First-principles data

Calculations on NiCuAl [P3m1] with r2SCAN yield a unit cell volume of 36.28 Å³ and a number of atoms in the cell of 3.